Computed values

[r2SCAN+rVV10] Cs3SrGe2Cl9 [P-3m1]: energy of formation = -1.93 eV/atom
[r2SCAN+rVV10] monoclinic Ba₃AuAs [C2/m, #12]: energy of formation = -0.92 eV/atom
[DFT-r2SCAN] YbBeF4 [P21/c]: energy of formation = -3.79 eV/atom
[TM] orthorhombic BaPd₂Ga [Pmmn, #59] (remark: doubtful: it includes the strain energy of another functional's geometry): energy of formation = -0.62 eV/atom
[PBE0] rhombohedral Zn₇MnHf₈F₄₈ [R3̄, #148]: energy of formation = -3.46 eV/atom
[DFT-r2SCAN] tetragonal Ta₂NbRh [P4/mmm, #123]: energy of formation = -0.28 eV/atom
[DFT-r2SCAN] hexagonal Ba₃Sr₂Al₅Sn [P6̄m2, #187]: energy of formation = -0.43 eV/atom
[r2SCAN+rVV10] Ag8Cd3MnSn4Te12S4 [Pm]: energy of formation = -0.27 eV/atom
[r2SCAN+rVV10] monoclinic Na₃YTi₂Te₆ [C2/m, #12]: energy of formation = -1.15 eV/atom
[DFT-r2SCAN] orthorhombic Ba₃RhZn₂ [Cmcm, #63]: energy of formation = -0.26 eV/atom
[DFT-r2SCAN] tetragonal YNiPdSi₂ [I4̄m2, #119]: energy of formation = -0.89 eV/atom
[DFT-r2SCAN] MnFe2Pt2Co [P4/mmm]: energy of formation = -0.39 eV/atom
[r2SCAN+D4] rhombohedral ZrTi₄N₂ [R3̄m, #166]: energy of formation = -1.19 eV/atom
[WC] monoclinic Sr₂V₂O₇ [C2/m, #12] (remark: doubtful: it includes the strain energy of another functional's geometry): energy of formation = -2.78 eV/atom
[SevenNet-l3i5 (machine-learned potential)] orthorhombic Mg₆La₄AgAu [Fmm2, #42] (remark: doubtful: it relaxed to a cell whose proportions differ from the given one's by over 8%): energy of formation = -0.25 eV/atom
[HSE06+D3(BJ)] hexagonal AlSe [P6₃/mmc, #194] (remark: doubtful: it includes the strain energy of another functional's geometry): energy of formation = -0.46 eV/atom
[r2SCAN+rVV10] K2ThGeTe4 [P2/m]: energy of formation = -1.07 eV/atom
[DFT-r2SCAN] monoclinic Sr₂AmOsO₆ [P2₁/c, #14]: energy of formation = -2.56 eV/atom
[SevenNet-0 (machine-learned potential)] orthorhombic TaMoRuIr₅ [Pmm2, #25]: energy of formation = -0.47 eV/atom
[DFT-r2SCAN] ZnGa11 [P6/mmm]: energy of formation = 0.16 eV/atom
[r2SCAN+rVV10] CuAuGeSe3 [P-4]: energy of formation = -0.18 eV/atom
[DFT-r2SCAN] orthorhombic Sr₂CaO₃ [Fddd, #70]: energy of formation = -3.03 eV/atom
[r2SCANh] tarapacaite (K₂CrO₄): energy of formation = -2.05 eV/atom; vs experiment: formation enthalpy -1403.7 kJ/mol (298 K)
[DFT-HSE06] rhombohedral RbBrF₆ [R3̄m, #166]: energy of formation = -1.45 eV/atom
[DFT-r2SCAN] HfZr3Ge2 [Fmm2]: energy of formation = -0.78 eV/atom
[DFT-r2SCAN] orthorhombic Pd₈In₂Sn [Immm, #71]: energy of formation = -0.46 eV/atom
[DFT-r2SCAN] Sc4Mg3Zn [P4/mmm]: energy of formation = -0.12 eV/atom
[mBEEF] ZrTi2SnS8 [P2/m] (remark: doubtful: it includes the strain energy of another functional's geometry): energy of formation = -1.17 eV/atom
[DFT-r2SCAN] orthorhombic Ba₄MgTa₁₀O₃₀ [Imm2, #44]: energy of formation = -3.24 eV/atom
[PBEsol+D3(BJ)] trigonal Cs₂CeI₆ [P3̄m1, #164]: energy of formation = -1.76 eV/atom
[DFT-r2SCAN] Ba2Ag2In [Immm]: energy of formation = -0.38 eV/atom
[r2SCAN+rVV10] tetragonal BaRhBi₃ [I4mm, #107]: energy of formation = -0.52 eV/atom